CaCo2O6 (space group P-31m, No. 162), under uniaxial strain of +2.25% in the [11-20] direction / r2SCAN meta-GGA / cell volume per atom 11.3 Å³ per atom
ScTaRu2 (space group P4/mmm, No. 123) / r2SCAN meta-GGA / electric field gradient (EFG) V_zz at scandium nuclei 0.83 ×10²¹ V/m² / asymmetry parameter η of the Sc EFG tensor 0.00 / size of the Sc NMR quadrupolar coupling C_Q 4.39 MHz / max. NQR freq. (Sc) 0.940 MHz / electric field gradient (EFG) V_zz at tantalum nuclei -4.36 ×10²¹ V/m² / asymmetry parameter η of the Ta EFG tensor 0.00
titanite (CaTiSiO5) (space group C2/c, No. 15), titanium-site vacancy / HSE06 hybrid DFT / charge-state transition level (4+/3+) under the CBM 3.68 eV / charge-state transition level (3+/2+) under the CBM 3.38 eV / charge-state transition level (2+/+) referenced to the VBM 1.53 eV / charge-state transition level (2+/+) under the CBM 3.15 eV
AgAuCu4 (space group C2/m, No. 12), under uniaxial strain of -1.5% in the [010] direction / r2SCAN meta-GGA / cell volume per atom 13.5 Å³ per atom
Ba2UTiTe7 (space group Pnma, No. 62) / r2SCAN+rVV10 / density of states at the Fermi energy including spin-orbit interaction 0.28 per eV per atom
HgZnSSe (space group P2221, No. 17) / HSE06 hybrid DFT / calculated maximum bandgap in the neighbourhood of the Fermi energy 1.135 eV / calculated energy separation between the highest filled and lowest empty states 1.135 eV
SrCuGe (space group P-6m2, No. 187) / r2SCAN meta-GGA / bare Drude plasma energy 4.77 eV / lowest of the three principal unscreened plasma energies 2.16 eV / lowest volume plasmon energy E_p 3.11 eV / spectral width of the transmission window above the plasmon 0.00 eV / localized surface plasmon resonance quality factor −ε_1/ε_2 at 633 nm 0.71 / solar absorptance of an opaque sample 43 %
Au2ZrTe3 (space group P21/m, No. 11) / r2SCAN+rVV10 / cell volume per atom 27.5 Å³ per atom
MnNiRhPt (space group Pmmm, No. 47) / r2SCAN meta-GGA / calculated E_gap 0.00 eV
Ca2Cu3Ga4Al (space group P-4m2, No. 115) / r2SCAN meta-GGA / size of the Al NMR quadrupolar coupling C_Q 2.93 MHz / max. NQR freq. (Al) 0.879 MHz
Ta3Zn3N (space group Fd-3m, No. 227) / r2SCAN meta-GGA / nearest-neighbour Ta–N distance 2.15 Å / shortest Zn–Zn bond length 2.50 Å
C14H24LiP (space group P-1, No. 2) / r2SCAN+rVV10 / electric field gradient (EFG) V_zz at lithium nuclei -0.28 ×10²¹ V/m² / asymmetry parameter η of the Li EFG tensor 0.02 / size of the Li NMR quadrupolar coupling C_Q 0.268 MHz / max. NQR freq. (Li) 0.134 MHz / electric field gradient (EFG) V_zz at phosphorus nuclei -3.66 ×10²¹ V/m² / asymmetry parameter η of the P EFG tensor 0.15